Simulation summary

Q: What does r²SCAN give for the C49-TiSi2/Si(100) contact, with Cl segregation?
A: The interfacial energy is 1.13 J/m2.

Task: estimate the r2SCAN+rVV10 result for trigonal cesium potassium zinc chloride Cs3KZn2Cl8 (#164).
Answer: basal-plane hole effective mass 6.3 m0 and m_h* (∥ c) 20 m0

Q: What does r²SCAN give for Ba2Sr2BeO5 (P-3m1)?
A: The E_form is -2.72 eV atom⁻¹.

Task: estimate the r2SCAN+U result for a (101)-oriented tetragonal lithium calcium uranium fluoride LiCaUF8 surface (#82) (outermost layer F, subsurface Li and, on the other side, outermost layer F, subsurface F and F).
Answer: average surface energy 0.35 J/m2 and average of the principal surface stresses (mean of both faces, tension positive) -0.3 N/m

Q: What does r²SCAN give for rhombohedral CaIn2As2O7 (#155)?
A: The E(VB) − E(VB−1) is 0.17 eV.

Q: What does r2SCAN+rVV10 shifted to the HSE06 gap give for C2H4N12 (P21/c)?
A: The long-wavelength refractive index is 1.86, the ε_∞ is 3.48, the refractive index at 589 nm is 1.98, the long-wavelength refractive-index anisotropy is 0.321, the Δn at 589 nm is 0.445 and the Abbe number (ν_d) is 7.5.

Q: What does r2SCAN+rVV10 give for triclinic C8H5N4NaO4 (#2)?
A: The avg. Bader vol. (Na) is 8.4 Å³, the avg. Bader vol. (C) is 8.1 Å³, the avg. Bader vol. (O) is 19.3 Å³, the avg. Bader vol. (N) is 19.9 Å³ and the avg. Bader vol. (H) is 2.3 Å³.

Task: estimate the r2SCAN+D3 result for rock-salt barium monotelluride.
Answer: E_form -2.13 eV atom⁻¹
Experimentally, it has a formation enthalpy of -269.6 kJ/mol.

Task: estimate the r2SCAN+rVV10 result for orthorhombic Tl2PdBr3Cl (#38).
Answer: Br 4p-band center vs. VBM (occupied states) -2.55 eV, Cl 3p orbital occupancy per atom 5.4 and Cl 3p-band center vs. VBM (occupied states) -3.13 eV

Q: What does r²SCAN give for monoclinic lead gold neptunium oxide Pb2AuNpO8 (#12)?
A: The V_zz(Pb) is -19.7 ×10²¹ V/m².

Task: estimate the r²SCAN result for tetragonal Sc5GeTe4 (#87).
Answer: density of states at the Fermi energy 0.64 per eV per atom

Task: estimate the r²SCAN result for triclinic La8Fe2Co intermetallic (#2).
Answer: largest spin magnetic moment in an atom-centered sphere 0.28 Bohr magnetons